- AgCdCuSe4Si (space group I-4), +3.6% strain along [110], no Poisson relaxation: SevenNet-0 (machine-learned potential) lowest optical phonon at the zone centre (negative if imaginary) 38.87 cm⁻¹
- Au6CdMn (space group C2/m): MACE-MPA-0 (machine-learned potential) formation energy -0.1 eV/atom
- BrClRb (space group I4/mmm): r2SCAN+rVV10 electrons per atom (filled shells, Rb 4p) 6.0, band centre from the valence band top (filled shells, Rb 4p) -8.68 eV, electrons per atom (filled shells, Br 4p) 5.1, band centre from the valence band top (filled shells, Br 4p) -1.76 eV, electrons per atom (filled shells, Cl 3p) 5.7, band centre from the valence band top (filled shells, Cl 3p) -0.83 eV
- SrSi7N10 (space group Pc), electrons: r2SCAN with spin–orbit coupling Seebeck coefficient at 900 K (doping 1e+18 per cm³) -552 μV/K, Seebeck coefficient at 900 K (doping 1e+19 per cm³) -356 μV/K, Seebeck coefficient at 900 K (doping 1e+20 per cm³) -177 μV/K, Seebeck coefficient at 900 K (doping 1e+21 per cm³) -74 μV/K
- BiLi6O6Rb (space group R-3m): r2SCAN energy above hull 0.0 meV/atom, cohesive energy 3.94 eV/atom, density 4.75 g/cm³, formation energy with spin-orbit coupling -1.799 eV/atom
- C16H8S4Se4 (space group P-1): r2SCAN+rVV10 mean Bader basin volume (C) 11.5 Å³, mean Bader basin volume (H) 6.5 Å³, mean Bader basin volume (Se) 30.3 Å³, mean Bader basin volume (S) 25.6 Å³
- YI3 (space group R-3), (10-11) surface, ending in I over I and Y: r2SCAN+rVV10 filled surface states above valence top 0.26 eV, tensile surface stress averaged over directions -0.1 N/m
- zinc tellurite (space group Pnma): r2SCAN energy above hull 78 meV/atom, cohesive energy 3.70 eV/atom, density 5.76 g/cm³, formation energy with spin-orbit coupling -1.239 eV/atom; vs measured: ZnTeO3 (Pbca): density 5.31 g/cm³ (experimental, not X-ray density), formation enthalpy -717.4 kJ/mol (crystalline)
- Ca4O3F2 (space group C2/m), at 600 K: r2SCAN lattice thermal conductivity (a) 3.3 W/(m K), lattice thermal conductivity (b) 5.1 W/(m K), lattice thermal conductivity (c) 3.4 W/(m K)
- As2Ba4Bi (space group I-42d): r2SCAN+rVV10 unscreened plasma energy of free electrons 1.47 eV, least unscreened plasma energy over polarisations 1.40 eV, lowest plasmon 10.19 eV, sunlight absorbed by an opaque piece 71 %, daylight through a 10 nm film 46 %, width of hyperbolic range 0.00 eV
- C2H5N3S2 (space group P2_1): r2SCAN+rVV10 mean Bader basin volume (C) 6.8 Å³, mean Bader basin volume (H) 3.0 Å³, mean Bader basin volume (N) 14.4 Å³, mean Bader basin volume (S) 28.9 Å³
- Au4P10Sn (space group R3m), electrons: HSE06 with spin–orbit coupling highest power factor over relaxation time (300 K) 4.0 ×10¹⁰ W/(m K² s), highest power factor over relaxation time (600 K) 13 ×10¹⁰ W/(m K² s), highest power factor over relaxation time (900 K) 24 ×10¹⁰ W/(m K² s)
- RhSb5Zr10 (space group I422): r2SCAN plasma frequency 2.04 eV, rms Fermi velocity 2.32 ×10⁵ m/s, resistivity times mean free path 30.9 ×10⁻¹⁶ Ω m², lowest plasma frequency 1.36 eV, highest plasma frequency 2.95 eV, resistivity times mean free path along best axis 16.4 ×10⁻¹⁶ Ω m²
- AgAu4Pt (space group Cmcm), (001) surface plane, slab: large: the study of adsorption in HSE06+D4 (starting from r2SCAN+rVV10's structures) adsorption energy of OH by HSE06+D4 1.20 eV, adsorption energy of OOH by HSE06+D4 4.71 eV, adsorption energy of OH less that of OOH by HSE06+D4 -3.50 eV
- Na2O6PuSc (space group R-3): r2SCAN energy above hull 33 meV/atom, cohesive energy 5.30 eV/atom, density 5.64 g/cm³, formation energy with spin-orbit coupling -2.725 eV/atom
- Mg3InSn (space group P21/m): r2SCAN mean Bader charge (Mg) 1.33 e, mean Bader charge (In) -2.16 e, mean Bader charge (Sn) -1.82 e
- Ba4Nb2TeO12 (space group R3m), at 600 K: r2SCAN frequency below which heat is carried in 100 nm grains (50%) 55 cm-1, frequency below which heat is carried in 100 nm grains (90%) 248 cm-1
- B4MoY (space group Pbam), evaluated at temperature T = 300 K: r2SCAN frequency below which heat is carried (50%) 110 cm-1, frequency below which heat is carried (90%) 164 cm-1
- Cu3Au2Zn4 (space group C2/m): r2SCAN plasma frequency 8.39 eV, rms Fermi velocity 11.9 ×10⁵ m/s, resistivity times mean free path 8.54 ×10⁻¹⁶ Ω m², lowest plasma frequency 7.80 eV, highest plasma frequency 9.27 eV, resistivity times mean free path along best axis 7.24 ×10⁻¹⁶ Ω m²
- NaTe6Tl3U2 (space group C2/m): r2SCAN+rVV10 mean Bader basin volume (Na) 10.2 Å³, mean Bader basin volume (Tl) 32.3 Å³, mean Bader basin volume (U) 23.1 Å³, mean Bader basin volume (Te) 44.0 Å³
- B3Ir4Zn (space group Pmmm): r2SCAN shear modulus 92.2 GPa, Young's modulus 249 GPa, Poisson ratio 0.35, density 15.7 g/cm³, hydrostatic bulk modulus 271 GPa, universal anisotropy index 1.6
- CuWO4 (space group P-1): r2SCAN and HSE06 highest polar longitudinal frequency 1026 cm-1
- La in place of Ti at the interface of TiSi(111) on Si(001), 1.12×10¹⁴ per cm²: r2SCAN (remark: an idealized interface; this method failed its lab check) segregation energy (from the interior of TiSi) -3.00 eV, shift of the electron barrier (doped less clean) -0.02 eV
- C2SSc6 (space group P-31m): r2SCAN (remark: metallic, and in good metals electrons carry most of the heat) bulk over shear modulus 2.23, longitudinal sound speed 6.32 km/s, transverse sound speed 3.35 km/s, mean sound speed 3.74 km/s, Debye temperature 418 K, minimum lattice thermal conductivity 1.0 W/(m K)
- Ba6Hf5S16 (space group I4/mmm), holes: HSE06 with spin–orbit coupling Seebeck coefficient at 300 K (doping 1e+18 per cm³) 609 μV/K, Seebeck coefficient at 300 K (doping 1e+19 per cm³) 414 μV/K, Seebeck coefficient at 300 K (doping 1e+20 per cm³) 240 μV/K, Seebeck coefficient at 300 K (doping 1e+21 per cm³) 70 μV/K
- forsterite (Mg2SiO4) (space group Pnma), on the r2SCAN structure: G₀W₀@r2SCAN calculated band gap 8.4 eV; vs measured: band gap 8.7 eV (forsterite, 300 K, normal-incidence specular reflectance)
- Er3S6Sm (space group P2_1/m): r2SCAN mean longitudinal polar phonon 37 meV
- FO4PZr (space group C2/c), Zr self-interstitial (Zr_i): HSE06 (remark: further charges may be stable) transition level above valence band (+1/0) 5.78 eV
- Sr2LaGaO5 (space group Fmmm), holes: r2SCAN with spin–orbit coupling Seebeck coefficient at 600 K (doping 1e+18 per cm³) 708 μV/K, Seebeck coefficient at 600 K (doping 1e+19 per cm³) 510 μV/K, Seebeck coefficient at 600 K (doping 1e+20 per cm³) 315 μV/K, Seebeck coefficient at 600 K (doping 1e+21 per cm³) 144 μV/K
- Na2SnGeP2 (space group P3m1): r2SCAN+rVV10 mean electron effective mass 0.31 m_e
- 4H-silicon carbide, As hopping between interstitial positions, triply positive: RPA+ on HSE06's orbitals (remark: this method missed its lab check) migration barrier (within the (0 0 1) plane) 2.09 eV
- CuAl2(110)/MoP(10-11) interface: r2SCAN+rVV10 work of separation 3.36 J/m², shortest distance across 2.32 Å, contact potential 0.15 eV